DFT results

- CuZn3O3 [Cmc21]: DFT (r2SCAN) E_f -1.35 eV atom⁻¹
- orthorhombic Ce-Rh-Al compound CeRhAl [Pnma]: DFT (r2SCAN) elastic constant C44 30.9 GPa, elastic constant C55 31.3 GPa, elastic constant C66 46.4 GPa
- amorphous arsenic-selenium (10 at.% As and 90 at.% Se): r2SCAN+rVV10 (remark: a learned potential made the glass) ε_∞ 7.56, ε(0) 9.41
- orthorhombic MgWO4 (magnesium tungsten oxide) [Pbcn], 300 K: DFT (r2SCAN) cubic anharmonic force as a percentage of the harmonic force at classical thermal displacements 14, percentage contribution of four-phonon processes to the scattering of heat-carrying phonons 4, Wigner coherence term as a percentage of total κ_L 7